First-principles data

Calculations on K₃Ac₂BiO₆ (space group C2/m) with r²SCAN shifted to the HSE06 gap+SOC yield a refractive index at long wavelengths of 2.01, an electronic permittivity of 4.02, a refractive index at 589 nm of 2.08, a birefringence at long wavelengths of 0.132, a birefringence at 589 nm of 0.151 and a Abbe number of 18.
Calculations on SrAgGa4 (space group Cmcm) with r²SCAN yield a unscreened plasma energy of free electrons of 4.55 eV, a least unscreened plasma energy over polarisations of 4.00 eV, a lowest plasmon of 12.77 eV, a plasmonic quality −ε1/ε2 at 633 nm of 0.72, a sunlight absorbed by an opaque piece of 26 % and a daylight through a 10 nm film of 17 %.
With mBEEF, we obtain for HfTaB₄ (space group P6/mmm) a density of states within about 0.2 eV of the Fermi level of 0.209 states/eV per atom.
Calculations on Sc4Sb2O (space group I4/mmm) with r²SCAN yield a states at the Fermi level of 0.53 per eV per atom.
With r²SCAN+D4, we obtain for HfH₂TeO₆ (space group Cm) an energy of formation of -1.8 eV per atom.
Calculations on SrLa2Se3 (space group P-3m1) with r²SCAN+rVV10 (remark: metallic, and in good metals electrons carry most of the heat) yield an electronic thermal conductivity by Wiedemann Franz at 300 K (r2SCAN) of 13 W/(m K), a bulk over shear modulus of 1.83, a longitudinal sound speed of 4.35 km/s, a transverse sound speed of 2.45 km/s, a mean sound speed of 2.72 km/s, a Debye temperature of 265 K and a minimum lattice thermal conductivity of 0.55 W/(m K).
Calculations on free holes in Ag₂MgSnS₄ (space group P4̄2m) with HSE06+SOC yield a Seebeck coefficient at 300 K (doping 1e+18 per cm³) of 587 μV/K, a Seebeck coefficient at 300 K (doping 1e+19 per cm³) of 390 μV/K, a Seebeck coefficient at 300 K (doping 1e+20 per cm³) of 203 μV/K and a Seebeck coefficient at 300 K (doping 1e+21 per cm³) of 82 μV/K.
Calculations on electron carriers in YN (space group P6₃/mmc) with r²SCAN+SOC yield a Seebeck coefficient at 300 K (doping 1e+18 per cm³) of -440 μV/K, a Seebeck coefficient at 300 K (doping 1e+19 per cm³) of -247 μV/K, a Seebeck coefficient at 300 K (doping 1e+20 per cm³) of -89 μV/K and a Seebeck coefficient at 300 K (doping 1e+21 per cm³) of -22 μV/K.
With r²SCAN, we obtain for RhPt (space group R3̄m) a permittivity at 633 nm (ε1) of -30 and a permittivity at 633 nm (ε2) of 28.
With r²SCAN, we obtain for LiLa(CN₂)₂ (space group P2₁/m) a highest phonon frequency of 2201 cm-1, a highest longitudinal phonon frequency at gamma of 2201 cm-1, a mean phonon frequency of 558 cm-1, a Debye temperature of the mean phonon frequency of 1070 K, a widest phonon gap of 690 cm-1 and a zero point energy of 103.7 meV/atom.
With r²SCAN, we obtain for ScCrNi₄ (space group F4̄3m) a mean Bader charge (Sc) of 1.56 e, a mean Bader charge (Cr) of 0.60 e and a mean Bader charge (Ni) of -0.54 e.
Calculations on Cs₃SF (space group Pm3̄m) with PBEsol yield a refractive index at 193 nm of 1.687, an extinction coefficient at 193 nm of 0.420, a long-wavelength refractive index (mean over directions) of 1.965 and a birefringence (extraordinary less ordinary index) of 0.000.
Calculations on C₂₀H₈F₁₂N₂O₈Ru₂ (space group P1̄) with r²SCAN+rVV10 yield an elastic constant (C44) of 11.3 GPa, an elastic constant (C55) of 6.6 GPa, an elastic constant (C66) of 5.7 GPa, an elastic constant (C14) of -4.3 GPa, an elastic constant (C15) of 1.4 GPa and an elastic constant (C16) of -1.4 GPa.
Calculations on Co₂Se (space group Cmcm) with r²SCAN+rVV10 yield a states at the Fermi level per eV per atom of its element (Co 3d) of 0.83 and a states at the Fermi level per eV per atom of its element (Se 4p) of 0.46.
With HSE06, we obtain for neutral Al_Ga (site 3 of 4) in ordered Ga₀.₅Al₀.₅P₀.₈₇₅As₀.₁₂₅ (space group R3m) (48-atom cell) a theoretical widest gap near the Fermi level of 1.743 eV and a theoretical gap between filled and empty levels of 1.743 eV.
Calculations on C₃₂H₁₆Cl₂GeN₈ (space group P1̄) with r²SCAN+rVV10 yield an electrons per atom (filled shells, N 2p) of 3.5, a band centre from the valence band top (filled shells, N 2p) of -5.04 eV, an electrons per atom (filled shells, H 1s) of 0.7, a band centre from the valence band top (filled shells, H 1s) of -6.34 eV, an electrons per atom (filled shells, Cl 3p) of 5.5 and a band centre from the valence band top (filled shells, Cl 3p) of -2.49 eV.
Calculations on the (103) surface of MoTc2Si (space group P4/mmm) with PBEsol yield a work function of 4.6 eV.
With r²SCAN, we obtain for SrCu₂ (space group I4₁/amd) (remark: metallic, and in good metals electrons carry most of the heat) an electronic thermal conductivity by Wiedemann Franz at 300 K of 56 W/(m K), a bulk over shear modulus of 2.21, a longitudinal sound speed of 3.94 km/s, a transverse sound speed of 2.09 km/s, a mean sound speed of 2.34 km/s, a Debye temperature of 249 K and a minimum lattice thermal conductivity of 0.58 W/(m K).
Calculations on NiB₂O₄ (space group I4̄2d) with r²SCAN+U yield an other spins edge below the valence band top of 0.22 eV and an other spins edge above the conduction band bottom of 0.17 eV.
Calculations on amorphous Si76Zr15Al9 oxide with r²SCAN+rVV10 (remark: a learned potential made the glass; the cells have voids) yield a Cahill-Pohl minimum thermal conductivity at 300 K of 0.98 W/(m K), a Cahill-Pohl minimum thermal conductivity at high temperature of 1.1 W/(m K), a longitudinal speed of sound of 5.40 km/s and a transverse speed of sound of 3.25 km/s.
Calculations on CaY₆Te₈ (space group Fm3̄m) with r²SCAN+rVV10 yield a mean Bader charge (Ca) of 1.42 e, a mean Bader charge (Y) of 1.71 e and a mean Bader charge (Te) of -1.46 e.
Calculations on Ta₂Nb₄Au₃C₃ (space group C2/c) with r²SCAN yield an electrons per atom (filled shells, C 2p) of 3.2 and a band centre from the Fermi level (filled shells, C 2p) of -4.77 eV.
With HSE06, we obtain for Hg_Ga (site 1 of 3) in Zr₃Ga₅ (space group Cmcm) (1 in 20) a substitution energy of 1.0 eV.
With r²SCAN, we obtain for La₂CF₂ (space group P3̄m1) a bulk over shear modulus of 2.06, a longitudinal sound speed of 5.28 km/s, a transverse sound speed of 2.86 km/s, a mean sound speed of 3.19 km/s, a Debye temperature of 361 K and a minimum lattice thermal conductivity of 0.88 W/(m K).